r²SCAN+rVV10 predicts that the (01-1) surface of Ag2BiIO6 (P-1, no. 2) has a surface ionization energy of 5.22 eV.
DFT-r2SCAN gives the (110) surface of C5N4 (I-43m, no. 217) a surface ionization energy of 10.21 eV.
DFT-r2SCAN gives the (010) surface of Al2Ge2O7 (P2_1/c, no. 14) (top layer 2 O, then Al, from the bulk band edges) a surface ionization energy of 8.27 eV.
DFT-r2SCAN predicts that the (010) surface of bismuth magnesium oxide (Bi2MgO5) (Pbca, no. 61) has a surface ionization energy of 4.84 eV.
DFT-r2SCAN predicts that the (10-12) surface of strontium calcium oxide (SrCa2O3) (P-3m1, no. 164) (top layer SrCa2O3, then SrCa2O3, from the bulk band edges) has a surface ionization energy of 4.16 eV.
DFT-HSE06 predicts that the (101) surface of copper indium aluminum selenide (Cu2InAlSe4) (I-4, no. 82) (top layer Se, then Al, from the bulk band edges) has a surface ionization energy of 5.88 eV.
r²SCAN+U gives the (001) surface of orthorhombic perovskite terbium orthoferrite (top layer 2 O, then O, from the bulk band edges) (remark: 4f levels left out) a surface ionization energy of 5.94 eV.
r²SCAN+rVV10 gives the (210) surface of NaCl-type strontium selenide (top layer SrSe, then SrSe, from the bulk band edges) a surface ionization energy of 4.83 eV.
DFT-HSE06 gives the (312) surface of Ta4Rh5Sb5 (I-4) (ending in Rh over Ta4Rh3Sb4, from the bulk band edges) a surface ionization energy of 4.96 eV.
r²SCAN+rVV10 predicts that the (001) surface of SbAs3Se6 (P21/m) (ending in Se over AsSe, from the bulk band edges) has a surface ionization energy of 5.01 eV.
r²SCAN+rVV10 predicts that the (010) surface of Ga3AsTe2Se (Cm, no. 8) has a surface ionization energy of 5.49 eV.
r²SCAN+U gives the (100) surface of Ba2NiWO6 (Fm-3m) (ending in half a plane of Ba over O, from the bulk band edges) a surface ionization energy of 3.99 eV.
DFT-HSE06 predicts that the (11-1) surface of M'-lutetium tantalate (top layer O, then O, O and TaO, from the bulk band edges) has a surface ionization energy of 8.48 eV.
DFT-HSE06 predicts that the (010) surface of lanthanum indium oxide (La3InO6) (Cmc2_1, no. 36) (top layer 2 O, then O and In, from the bulk band edges) has a surface ionization energy of 6.90 eV.
DFT-HSE06 predicts that the (100) surface of cubic BAs (F-43m) (ending in half a plane of As over B, from the bulk band edges) has a surface ionization energy of 5.31 eV.
DFT-r2SCAN predicts that the (010) surface of Mg2OS (Pmmn, no. 59) (top layer Mg2OS, then Mg2OS, from the bulk band edges) has a surface ionization energy of 4.93 eV.
DFT-r2SCAN predicts that the (010) surface of BaPb4Se5 (Immm) (9.3 Å film) has a surface ionization energy of 4.58 eV.
r²SCAN+rVV10 gives the (001) surface of potassium platinum telluride (K2PtTe2) (Immm, no. 71) (top layer K, then PtTe2, from the bulk band edges) a surface ionization energy of 2.46 eV.
DFT-r2SCAN gives the (10-14) surface of MgCN2 (R-3m) (ending in N over MgC, from the bulk band edges) a surface ionization energy of 6.31 eV.
DFT-r2SCAN predicts that the (001) surface of Ca2Bi2O2S3 (C2/m, no. 12) (top layer half a layer of S, then Bi, from the bulk band edges) has a surface ionization energy of 5.14 eV.
r²SCAN+D3(BJ) predicts that a sheet of palladium tin sulfide (PdSnS4) (P2/m, no. 10) (2L) has a surface ionization energy of 6.54 eV.
DFT (LDA) predicts that a sheet of WMoS3Se (remark: doubtful) has an ionization potential of 5.74 eV.
DFT-HSE06 predicts that the (100) surface of Y4GeO8 (Pnma, no. 62) (top layer 2 O, then Y and Ge, from the bulk band edges) has a surface ionization energy of 6.64 eV.
DFT-HSE06 predicts that the (013) surface of Ba4TeSe2S (Imma, no. 74) (top layer half a layer of Ba, then Se3S, from the bulk band edges) has a surface ionization energy of 4.01 eV.
DFT-HSE06 gives the (0001) surface of gallium molybdenum fluoride (GaMoF6) (R-3, no. 148) (top layer half a layer of Ga, then 3 F, from the bulk band edges) a surface ionization energy of 7.26 eV.
HISS gives a sheet of magnesium gallium sulfide (Mg2Ga2S5) (P-3m1, no. 164) (1-layer) a surface ionization energy of 6.48 eV.
HISS gives the (100) surface of cadmium zinc sulfide (CdZn4S5) (Imm2, no. 44) (7.7 Å slab) a surface ionization energy of 7.12 eV.
r²SCAN+rVV10 gives the (100) surface of CdSiN2 (Pna2_1, no. 33) a surface ionization energy of 5.26 eV.
r²SCAN+rVV10 gives the (110) surface of yttrium indium sulfide (Y3InS6) (Cmc2_1, no. 36) a surface ionization energy of 6.02 eV.
r²SCAN+rVV10 gives the (010) surface of cesium thulium zinc telluride (CsTmZnTe3) (Cmcm, no. 63) (top layer Cs, then 2 Te, from the bulk band edges) (remark: 4f levels left out) a surface ionization energy of 2.74 eV.
In experiments on Ge (Fd-3m), the surface ionisation energy is 4.8 eV (300 K, photoelectric threshold). DFT-HSE06 gives the (110) surface of germanium (top layer Ge, then Ge, from the bulk band edges) a surface ionization energy of 4.80 eV.
DFT-HSE06 predicts that the (0001) surface of AgSn2TeS3 (R-3m) (ending in half a plane of Sn over Te, from the bulk band edges) has a surface ionization energy of 5.07 eV.